DFT results

Compound  Space group  Theory  Calculated density [g/cm³]  Cohesion energy [eV/atom]
Rb3EuO3  No. 12  r2SCAN  4.47  3.65